WO$_2$F in P4/mmm, tetragonal by DFT (LDA) -> cell volume V (Z = 1) 56.55 Å³
cubic CsPbBr3 in Pm-3m by PBEsol+D3 -> volume of the unit cell (Z = 1) 195.9 Å³, volume per atom 39.18 Å³
Pt2Al3 in P-3m1 by MEAM (force field) -> unit-cell volume 81.16 Å³, number of atoms in the cell 5
BaTe3 in P-421m by DFT-HSE06 -> unit cell volume 284.9 Å³, number of atoms in the cell 8, volume per atom 35.61 Å³